Computed values

Compound; Symmetry; Theory; Largest longitudinal e [C/m²]; Largest clamped film e31f [C/m²]; Largest harvesting figure [GPa]
KSe3; C2; r2SCAN+rVV10 and r2SCAN; 0.33; 0.33; 1.0